Crystal  Symmetry  System  Functional  Remark  Result
non-crystalline Mg54Ti21Fe18Ni7  -  -  DFT (r2SCAN)  a learned potential made the glass; the alloy has partly unmixed  harmonic heat capacity (500 K) 0.650 J/(g K); harmonic heat capacity (600 K) 0.655 J/(g K)
Sn2Mg2SrO7  I4/mmm  -  DFT (r2SCAN)  -  gap slope with pressure 65.0 meV/GPa; computed gap slope with log volume -10.1 eV; computed least direct gap slope with log volume -10.7 eV; hydrostatic bulk modulus 156 GPa
damiaoite (In2Pt)  -  Va_Pt (q = 0) defect, Pt-rich limit  DFT (r2SCAN)  -  defect formation energy 2.13 eV
AcPbO2I  P2_1/m  -  r²SCAN+rVV10  -  mean electron mass 0.56 electron masses
Cu10ZrSc  Pmmm  -  DFT (r2SCAN)  -  width of hyperbolic range 0.00 eV; mean interband ε2 from 800 to 2500 nm 49
Y3IrAl3SnGe  P-6  +1.5% uniaxial strain along [11-20]  SOGGA  -  density of states within about 0.2 eV of the Fermi level 0.270 states/eV per atom
Sn3BaS4  Pm  -  r²SCAN+rVV10 and r²SCAN  -  strongest infrared line 169 cm-1; strongest infrared line's intensity 1492 km/mol; total infrared intensity 4529 km/mol; highest polar longitudinal frequency 326 cm-1
InAtBr2  C2/m  -  r²SCAN+SOC  -  r2SCAN gap with the coupling 1.41 eV
F-43m ScNiSb(100) on F-43m InP(100), fit 2  -  -  r²SCAN+rVV10 with HSE06 band edges  -  valence offset (film less substrate) 1.09 eV; conduction offset (film less substrate) 0.0711 eV
La3TiO6  Cmc21  -  hybrid DFT (HSE06)  -  computed least direct gap 1.65 eV; density 5.81 g/cm³; energy above competing phases 68 meV/atom
Ni2SrTeO6  R3  600 K  r²SCAN+U  -  lattice thermal conductivity 2.5 W/(m K); isotopically pure lattice thermal conductivity 2.5 W/(m K); lattice thermal conductivity in 100 nm grains 2.0 W/(m K); lattice thermal diffusivity 0.76 mm²/s; isochoric heat capacity 3.28 MJ/(m³ K); heat capacity weighted anharmonic linewidth percent of frequency 4.7
Fe2Sr2O5  Pbam  -  r²SCAN+U  -  bulk over shear modulus 2.13; longitudinal sound speed 6.20 km/s; transverse sound speed 3.33 km/s; mean sound speed 3.72 km/s; Debye temperature 471 K; minimum lattice thermal conductivity 1.3 W/(m K)